Calculated properties

Formula	Space group	Theory	Result
Rh$_{3}$AuB	R$\bar{3}$m	r2SCAN	unscreened plasma energy of free electrons 5.06 eV; least unscreened plasma energy over polarisations 3.14 eV; lowest plasmon 23.09 eV; plasmonic quality −ε1/ε2 at 633 nm 0.64; sunlight absorbed by an opaque piece 29 %; daylight through a 10 nm film 25 %
Ba2RhPdGe	P4/nmm	r2SCAN	unscreened plasma energy of free electrons 2.27 eV; least unscreened plasma energy over polarisations 1.24 eV; lowest plasmon 8.99 eV; sunlight absorbed by an opaque piece 55 %; daylight through a 10 nm film 38 %; width of hyperbolic range 0.00 eV
Li9Ge4	Cmcm	r2SCAN	unscreened plasma energy of free electrons 3.82 eV; least unscreened plasma energy over polarisations 3.31 eV; lowest plasmon 13.42 eV; sunlight absorbed by an opaque piece 53 %; width of hyperbolic range 0.00 eV
Ba$_{3}$Pd$_{2}$Zn$_{4}$	C2/m	r2SCAN	unscreened plasma energy of free electrons 3.76 eV; least unscreened plasma energy over polarisations 3.11 eV; lowest plasmon 6.49 eV; plasmonic quality −ε1/ε2 at 633 nm 0.76; sunlight absorbed by an opaque piece 38 %; daylight through a 10 nm film 42 %
BaPd2P4	I4/mmm	r2SCAN	unscreened plasma energy of free electrons 2.92 eV; least unscreened plasma energy over polarisations 2.54 eV; lowest plasmon 14.06 eV; sunlight absorbed by an opaque piece 57 %; daylight through a 10 nm film 40 %; width of hyperbolic range 0.00 eV
CeNi$_{2}$Al$_{5}$	Immm	r2SCAN	unscreened plasma energy of free electrons 3.79 eV; least unscreened plasma energy over polarisations 3.51 eV; lowest plasmon 15.08 eV; sunlight absorbed by an opaque piece 43 %; daylight through a 10 nm film 21 %; width of hyperbolic range 0.00 eV
Ti4N5	I4/m	r2SCAN	unscreened plasma energy of free electrons 3.58 eV; least unscreened plasma energy over polarisations 3.44 eV; lowest plasmon 1.21 eV; width of clear window above plasmon 0.00 eV; sunlight absorbed by an opaque piece 60 %; daylight through a 10 nm film 36 %
HfRh$_{2}$Cu	Fm$\bar{3}$m	r2SCAN	unscreened plasma energy of free electrons 4.52 eV; lowest plasmon 13.88 eV; plasmonic quality −ε1/ε2 at 633 nm 0.25; sunlight absorbed by an opaque piece 42 %; daylight through a 10 nm film 28 %; mean interband ε2 from 800 to 2500 nm 39
YPd$_{2}$Zn$_{2}$	I4/mmm	r2SCAN	unscreened plasma energy of free electrons 5.76 eV; least unscreened plasma energy over polarisations 5.33 eV; lowest plasmon 10.16 eV; plasmonic quality −ε1/ε2 at 633 nm 1.2; sunlight absorbed by an opaque piece 29 %; daylight through a 10 nm film 41 %
Ni$_{4}$AuAl$_{5}$	P4/mmm	r2SCAN	unscreened plasma energy of free electrons 6.66 eV; least unscreened plasma energy over polarisations 5.88 eV; lowest plasmon 17.59 eV; plasmonic quality −ε1/ε2 at 633 nm 0.01; sunlight absorbed by an opaque piece 36 %; daylight through a 10 nm film 28 %
LaIrSi2	Cmcm	r2SCAN	unscreened plasma energy of free electrons 4.65 eV; least unscreened plasma energy over polarisations 2.57 eV; lowest plasmon 15.71 eV; sunlight absorbed by an opaque piece 44 %; daylight through a 10 nm film 33 %; width of hyperbolic range 0.00 eV
Ag$_{9}$ZnAl$_{2}$	P4/mmm	r2SCAN	unscreened plasma energy of free electrons 7.71 eV; least unscreened plasma energy over polarisations 7.32 eV; plasmonic quality −ε1/ε2 at 633 nm 1.5; sunlight absorbed by an opaque piece 17 %; daylight through a 10 nm film 37 %; width of hyperbolic range 0.00 eV
Ta$_{4}$Nb$_{3}$Sn	P4/mmm	r2SCAN	unscreened plasma energy of free electrons 4.52 eV; least unscreened plasma energy over polarisations 4.38 eV; lowest plasmon 20.64 eV; plasmonic quality −ε1/ε2 at 633 nm 0.16; sunlight absorbed by an opaque piece 39 %; daylight through a 10 nm film 22 %
Zr$_{6}$C$_{2}$O	Pnnm	r2SCAN	unscreened plasma energy of free electrons 2.14 eV; least unscreened plasma energy over polarisations 1.71 eV; lowest plasmon 17.02 eV; plasmonic quality −ε1/ε2 at 633 nm 0.01; sunlight absorbed by an opaque piece 48 %; daylight through a 10 nm film 35 %
AuZnSb$_{2}$	Cm	r2SCAN	unscreened plasma energy of free electrons 5.43 eV; least unscreened plasma energy over polarisations 3.76 eV; lowest plasmon 13.77 eV; plasmonic quality −ε1/ε2 at 633 nm 0.39; sunlight absorbed by an opaque piece 37 %
ScCu$_{2}$Ga$_{2}$	Immm	r2SCAN	unscreened plasma energy of free electrons 5.31 eV; least unscreened plasma energy over polarisations 4.60 eV; lowest plasmon 14.13 eV; plasmonic quality −ε1/ε2 at 633 nm 0.29; sunlight absorbed by an opaque piece 40 %; daylight through a 10 nm film 36 %
La$_{6}$Te$_{3}$SeS$_{2}$	C2/m	r2SCAN+rVV10	unscreened plasma energy of free electrons 2.39 eV; least unscreened plasma energy over polarisations 1.28 eV; lowest plasmon 11.04 eV; plasmonic quality −ε1/ε2 at 633 nm 0.26; sunlight absorbed by an opaque piece 51 %; daylight through a 10 nm film 73 %
OsO2	Pa-3	r2SCAN	unscreened plasma energy of free electrons 3.23 eV; lowest plasmon 2.80 eV; width of clear window above plasmon 0.45 eV; plasmonic quality −ε1/ε2 at 633 nm 1.8; sunlight absorbed by an opaque piece 31 %; daylight through a 10 nm film 63 %
Y$_{2}$B$_{5}$	C2/c	r2SCAN	unscreened plasma energy of free electrons 2.05 eV; least unscreened plasma energy over polarisations 1.91 eV; lowest plasmon 17.87 eV; sunlight absorbed by an opaque piece 52 %; daylight through a 10 nm film 32 %; width of hyperbolic range 0.00 eV
NbPd$_{6}$Zn	P4/mmm	r2SCAN	unscreened plasma energy of free electrons 3.37 eV; least unscreened plasma energy over polarisations 2.46 eV; sunlight absorbed by an opaque piece 39 %; daylight through a 10 nm film 10 %; width of hyperbolic range 0.00 eV; mean interband ε2 from 800 to 2500 nm 34
Pt5Cu4Al	P4/mmm	r2SCAN	unscreened plasma energy of free electrons 4.65 eV; least unscreened plasma energy over polarisations 4.43 eV; lowest plasmon 18.66 eV; plasmonic quality −ε1/ε2 at 633 nm 0.44; sunlight absorbed by an opaque piece 35 %; daylight through a 10 nm film 25 %
Y6Bi5Te	C2/m	r2SCAN+rVV10	unscreened plasma energy of free electrons 3.00 eV; lowest plasmon 0.74 eV; width of clear window above plasmon 0.07 eV; sunlight absorbed by an opaque piece 61 %; daylight through a 10 nm film 32 %; width of hyperbolic range 0.00 eV
FeNiPt$_{4}$	Cmmm	r2SCAN	unscreened plasma energy of free electrons 6.49 eV; least unscreened plasma energy over polarisations 5.66 eV; plasmonic quality −ε1/ε2 at 633 nm 0.49; sunlight absorbed by an opaque piece 28 %; daylight through a 10 nm film 15 %; width of hyperbolic range 0.00 eV
MnTeS	P3m1	r2SCAN+rVV10	unscreened plasma energy of free electrons 3.38 eV; least unscreened plasma energy over polarisations 2.90 eV; lowest plasmon 6.89 eV; sunlight absorbed by an opaque piece 54 %; daylight through a 10 nm film 29 %; width of hyperbolic range 0.00 eV
InZrSe$_{2}$	C2/m	r2SCAN+rVV10	unscreened plasma energy of free electrons 3.95 eV; least unscreened plasma energy over polarisations 1.92 eV; lowest plasmon 17.23 eV; sunlight absorbed by an opaque piece 56 %; daylight through a 10 nm film 38 %; width of hyperbolic range 0.48 eV
BaAu$_{6}$In$_{4}$	P$\bar{6}$	r2SCAN	unscreened plasma energy of free electrons 4.76 eV; least unscreened plasma energy over polarisations 4.45 eV; lowest plasmon 10.30 eV; plasmonic quality −ε1/ε2 at 633 nm 1.0; sunlight absorbed by an opaque piece 27 %; daylight through a 10 nm film 28 %
La$_{8}$CoIr$_{2}$	C2/m	r2SCAN	unscreened plasma energy of free electrons 2.01 eV; least unscreened plasma energy over polarisations 1.86 eV; lowest plasmon 10.32 eV; plasmonic quality −ε1/ε2 at 633 nm 0.35; sunlight absorbed by an opaque piece 40 %; daylight through a 10 nm film 28 %
Sc$_{3}$Cu$_{8}$Ag	P3m1	r2SCAN	unscreened plasma energy of free electrons 3.32 eV; least unscreened plasma energy over polarisations 2.69 eV; lowest plasmon 11.04 eV; plasmonic quality −ε1/ε2 at 633 nm 0.35; sunlight absorbed by an opaque piece 36 %; daylight through a 10 nm film 31 %
B2 ScRu	Pm-3m	r2SCAN	unscreened plasma energy of free electrons 7.58 eV; lowest plasmon 11.07 eV; sunlight absorbed by an opaque piece 38 %; daylight through a 10 nm film 38 %; mean interband ε2 from 800 to 2500 nm 7.1
Sc$_{2}$Ti$_{3}$Si$_{4}$	P2$_{1}$/c	r2SCAN	unscreened plasma energy of free electrons 2.18 eV; least unscreened plasma energy over polarisations 2.07 eV; lowest plasmon 17.43 eV; sunlight absorbed by an opaque piece 49 %; daylight through a 10 nm film 28 %; width of hyperbolic range 0.00 eV
Fe$_{3}$Co$_{2}$Ni$_{3}$	Immm	r2SCAN	unscreened plasma energy of free electrons 6.62 eV; least unscreened plasma energy over polarisations 6.52 eV; lowest plasmon 11.89 eV; plasmonic quality −ε1/ε2 at 633 nm 0.28; sunlight absorbed by an opaque piece 33 %; daylight through a 10 nm film 19 %
Ca2RhAu	P4/mmm	r2SCAN	unscreened plasma energy of free electrons 4.19 eV; least unscreened plasma energy over polarisations 4.08 eV; lowest plasmon 10.96 eV; plasmonic quality −ε1/ε2 at 633 nm 0.93; sunlight absorbed by an opaque piece 32 %; daylight through a 10 nm film 40 %